First-principles data

DFT (r2SCAN) predicts that a dilute Cu dopant in Pd$_{2}$Sb$_{2}$Sr (space group P4/nmm) (remark: it replaces Pd) has a solution energy referenced to the solute chemical potential at saturation of 0.05 eV and a relaxation volume ΔV$_{rel}$ of -2.1 Å³ per solute atom. hybrid DFT (HSE06) predicts that the B–Cl complex (B$_\text{C}$–Cl$_\text{C}$) in 4H-silicon carbide has an ε(2+/1+) − E$_{v}$ of 2.18 eV, an E$_{c}$ − ε(2+/1+) of 0.96 eV, an ε(1+/0) − E$_{v}$ of 2.49 eV, an E$_{c}$ − ε(1+/0) of 0.65 eV, an ε(0/1−) − E$_{v}$ of 2.90 eV and an E$_{c}$ − ε(0/1−) of 0.24 eV. DFT (r2SCAN) predicts that NSc$_{4}$Te$_{3}$ (space group Cmmm) has a stiffness matrix element C$_{44}$ of 51.4 GPa, a stiffness matrix element C$_{55}$ of 62.6 GPa and a stiffness matrix element C$_{66}$ of 46.1 GPa. r²SCAN+rVV10 predicts that amorphous yttrium hafnium titanium oxide (Hf/(Y+Hf+Ti) = 0.09, Ti/(Y+Hf+Ti) = 0.07) (remark: a learned potential made the glass) has a density of 5.523 g cm⁻³, a Young's modulus (Y) of 123.583 GPa, a mean cation coordination number of 6.262, an average bond length of 2.255 angstrom and a formation energy relative to the pure elements of -3.799 eV/atom. DFT (r2SCAN) predicts that Rh$_{6}$Y$_{5}$Zn (space group Immm) has an average QTAIM atomic volume of Y of 14.0 Å³, an average QTAIM atomic volume of Rh of 23.4 Å³ and an average QTAIM atomic volume of Zn of 14.9 Å³. DFT (r2SCAN) gives PbTi2SnO6 (space group P4/mmm) a magnetic moment of 0.00 Bohr magnetons per atom. DFT-LDA gives OsTi$_{3}$ (space group Immm) a lowest ω$_{opt}$(Γ) (< 0 if imaginary) of 157.2 cm⁻¹. DFT (r2SCAN) gives paratellurite (tellurium dioxide) (T = 300 K) a frequency at 50% cumulative lattice thermal conductivity of 50 cm⁻¹ and a frequency at 90% cumulative lattice thermal conductivity of 240 cm⁻¹. r²SCAN+rVV10 predicts that AlCNSi (space group P3m1) has a density of 3.25 g cm⁻³, a decomposition energy (negative if stable) of 39 meV/atom and an atomisation energy per atom of 6.23 eV/atom. DFT (r2SCAN) predicts that AgPO3 (space group Pnma) has an energy offset between the first and second valence bands of 0.37 eV. r²SCAN+rVV10 predicts that a film of P-3m1 Ag$_{2}$F(10-10) on I-42d CaGeN$_{2}$(101) (remark: this method failed a lab check: work of separation) has an interfacial work of separation of 2.19 J/m^2. r²SCAN with HSE06 band edges gives N on O's site in alpha-PbO2-type SnO2 (space group Pbcn) a zero-phonon line energy E$_{ZPL}$ for capture of a hole by the defect with charge -1 of 2.93 eV, a lattice relaxation energy for hole capture by the -1 charge state of 1.01 eV, an average phonon energy for hole capture in charge state -1 of 51 meV, a lower limit on the Huang–Rhys factor for hole capture by a center of charge -1 of 19.9, a classical hole capture barrier (q = -1) of 0.92 eV and a luminescence peak if a centre of charge -1 captures a hole radiatively of 1.93 eV.